Calculated properties

According to SevenNet-l3i5+D3(BJ) (machine-learned potential), Mg2SiCO6 (space group R32, rhombohedral) has a unit cell volume (hexagonal axes, Z = 3) of 301.8 Å³ and a volume per atom of 10.06 Å³.
According to r2SCAN0, Zr7MgSrO16 (space group P1, triclinic) has a cell volume (25 atoms) of 309.5 Å³ and a volume per atom of 12.38 Å³.
According to MACE-MPA-0 (machine-learned potential), ordered K0.5Na0.5SbO3 (space group R3, rhombohedral) has a volume of the unit cell (hexagonal axes, 30 atoms) of 451.3 Å³ and a volume per atom of 15.04 Å³.
At the r²SCAN level, CsLiCl2 (space group C2/c) shows a unit cell volume of 959.7 Å³ and a number of atoms in the cell of 32.
At the SCAN level, TiPt2Al (space group P4/mmm) shows a unit cell volume (Z = 1) of 57.22 Å³ and a volume per atom of 14.30 Å³.
At the PET-OMat-S (machine-learned potential) level, HfVO4 (space group Pc) shows a cell volume V of 130.9 Å³, a number of atoms in the cell of 12 and a volume per atom of 10.91 Å³.
At the PET-OMat-S+D3(BJ) (machine-learned potential) level, NbNaS2 (space group P63/mmc, hexagonal) shows a unit cell volume (8 atoms) of 139.2 Å³ and a volume per atom of 17.40 Å³.
At the r²SCAN level, InV8Hf3 (space group R3m, rhombohedral) shows a conventional cell volume (hexagonal axes, Z = 3) of 598.0 Å³.
At the PBEsol level, RuSc5 (space group P-1, triclinic) shows a unit-cell volume of 127.3 Å³ and a number of formula units Z of 1.
According to PET-OMAD-S (machine-learned potential), HfTiN2 (space group P-6m2) has a unit cell volume (4 atoms) of 41.37 Å³.
According to CHGNet 0.3.0 (machine-learned potential), CrCs2OBr5 (space group I4mm, tetragonal) has a conventional cell volume of 621.7 Å³ and a number of atoms in the cell of 18.
At the r2SCAN+U level, CoTiF6 (space group C2/m) shows a unit-cell volume of 220.8 Å³, a number of formula units Z of 2 and a volume per atom of 13.80 Å³.